First-principles data

compound  symmetry  measured  functional  result
HgP2  Pna21  -  r2SCAN  slope of Eg(T) at 300 K from lattice expansion alone -0.26 meV/K; zero-point lattice expansion (ZPLE) contribution to the band gap ZPR -33 meV; lattice-expansion term of the band-gap renormalisation at 300 K -89 meV
GaCdAgTe3  Cm  -  r2SCAN  electron-phonon contribution to the band gap temperature coefficient at 300 K (fixed lattice) -0.09 meV/K; band gap ZPR at fixed lattice parameters -21 meV; vibrational correction to the static bandgap at 300 K without lattice expansion -41 meV
Ba3SbP  P2_1/c  -  r2SCAN  electron-phonon contribution to the band gap temperature coefficient at 300 K (fixed lattice) -0.59 meV/K; band gap ZPR at fixed lattice parameters -123 meV; vibrational correction to the static bandgap at 300 K without lattice expansion -251 meV
Cu2ZnSnS4  I-4  electronic permittivity 6.95 (Sellmeier extrapolation to infinite wavelength, spectroscopic ellipsometry)  r2SCAN  bandgap temperature coefficient dE_g/dT at 300 K -0.20 meV/K; zero-point motion correction to the bandgap -63 meV; band gap renormalization at 300 K -95 meV; thermal shift of the energy gap on going from 0 to 300 K -32 meV; mean optical dielectric constant 9.30
rutile germanium dioxide  P4_2/mnm  -  r2SCAN  slope of Eg(T) at 300 K from lattice expansion alone -0.22 meV/K; zero-point lattice expansion (ZPLE) contribution to the band gap ZPR -110 meV; lattice-expansion term of the band-gap renormalisation at 300 K -142 meV
Ca2SeS  R-3m  -  r2SCAN  bandgap temperature coefficient dE_g/dT at 300 K -0.24 meV/K; zero-point motion correction to the bandgap -119 meV; band gap renormalization at 300 K -155 meV; thermal shift of the energy gap on going from 0 to 300 K -36 meV; mean optical dielectric constant 4.80
SnBeCu2Te4  I-4  -  r2SCAN  slope of Eg(T) at 300 K from lattice expansion alone -0.02 meV/K; zero-point lattice expansion (ZPLE) contribution to the band gap ZPR -6 meV; lattice-expansion term of the band-gap renormalisation at 300 K -8 meV
InMg2BiO6  R3  -  r2SCAN  electron-phonon contribution to the band gap temperature coefficient at 300 K (fixed lattice) -0.60 meV/K; band gap ZPR at fixed lattice parameters -366 meV; vibrational correction to the static bandgap at 300 K without lattice expansion -459 meV
stannite Cu2ZnGeS4  I-42m  -  r2SCAN  slope of Eg(T) at 300 K from lattice expansion alone -0.11 meV/K; zero-point lattice expansion (ZPLE) contribution to the band gap ZPR -28 meV; lattice-expansion term of the band-gap renormalisation at 300 K -46 meV
chalcopyrite CuBS2  -  -  r2SCAN  bandgap temperature coefficient dE_g/dT at 300 K -0.23 meV/K; zero-point motion correction to the bandgap -92 meV; band gap renormalization at 300 K -134 meV; thermal shift of the energy gap on going from 0 to 300 K -42 meV; mean optical dielectric constant 7.80
AlScCO  P6_3mc  -  r2SCAN  slope of Eg(T) at 300 K from lattice expansion alone 0.00 meV/K; zero-point lattice expansion (ZPLE) contribution to the band gap ZPR -1 meV; lattice-expansion term of the band-gap renormalisation at 300 K -1 meV